Simulation summary

PET-OMat-S+D3(BJ) (machine-learned potential) gives GaIn5Se6 (Cm, #8) a unit-cell volume (24 atoms) of 677.6 Å³.
r²SCAN gives Pt5Ca (P6/mmm, #191) a unit-cell volume of 108.8 Å³, a number of formula units Z of 1 and a volume per atom of 18.13 Å³.
MS-PBEl gives Cu5MgS5Se (P3m1, #156) a unit-cell volume of 225.7 Å³ and a number of atoms in the cell of 12.
PBE predicts that WSi (P-6m2) has a unit-cell volume of 30.17 Å³, a number of formula units Z of 1 and a volume per atom of 15.09 Å³.
r²SCAN predicts that CuReHf2 (Fm-3m, #225) has a unit-cell volume of 274.4 Å³ and a number of formula units Z of 4.
r²SCAN gives NbHfSi (Ima2, #46) a unit-cell volume of 207.7 Å³ and a number of formula units Z of 4.
PET-OMat-S (machine-learned potential) gives PtCo2Te6 (P-31m, #162) a unit-cell volume (9 atoms) of 217.3 Å³.
r²SCAN predicts that γ-lithium aluminate has a unit-cell volume (16 atoms) of 166.2 Å³.
r²SCAN predicts that VCuRb2O4 (P2_1/m, #11) has a unit-cell volume (Z = 2) of 297.8 Å³ and a volume per atom of 18.61 Å³.
HISS predicts that Ir4NiAu (P4/mmm) has a unit-cell volume (6 atoms) of 83.23 Å³ and a volume per atom of 13.87 Å³.
BLYP predicts that Ni5SiP (P4/mmm) has a unit-cell volume of 83.24 Å³ and a number of atoms in the cell of 7.
mBEEF predicts that SnCd2SiN4 (I-4, #82) has a unit-cell volume of 219.3 Å³ and a number of formula units Z of 2.
LDA gives PbAs2O6 (P-31m) a unit-cell volume of 111.0 Å³ and a number of formula units Z of 1.
r²SCAN+U gives AgFeSe2O8 (C2/m, #12) a unit-cell volume of 329.3 Å³ and a number of atoms in the cell of 24.
PBEsol gives AgPdY2 (Fm-3m, #225) a unit-cell volume (16 atoms) of 349.0 Å³.
MACE-MPA-0 (machine-learned potential) predicts that layered TiLiO2 has a unit-cell volume (hexagonal axes, Z = 3) of 112.5 Å³.
PBEsol predicts that Ag3VO4 (C2/c) has a unit-cell volume (Z = 4) of 448.3 Å³.
SevenNet-l3i5+D3(BJ) (machine-learned potential) predicts that AlGaSc2O6 (Cm, #8) has a unit-cell volume (20 atoms) of 221.4 Å³ and a volume per atom of 11.07 Å³.
r²SCAN gives GeSn3O8 (P312, #149) a unit-cell volume of 532.4 Å³, a number of formula units Z of 2 and a volume per atom of 22.18 Å³.
MACE-MPA-0 (machine-learned potential) gives CuAg2AsS4 (I-42m, #121) a unit-cell volume of 345.9 Å³ and a number of formula units Z of 2.
r²SCAN predicts that MnKP (P6_3/mmc, #194) has a unit-cell volume of 154.7 Å³ and a number of atoms in the cell of 6.
r²SCAN+D4 predicts that Zr4AsN4Br2 (R-3m, #166) has a unit-cell volume (hexagonal axes, 33 atoms) of 572.2 Å³.
vdW-DF2 predicts that GaZnTi4C2 (P-6m2, #187) has a unit-cell volume of 117.6 Å³ and a number of atoms in the cell of 8.
PET-MAD-S 1.6+D3(BJ) (machine-learned potential) predicts that rock-salt strontium selenide has a unit-cell volume (Z = 4) of 242.1 Å³.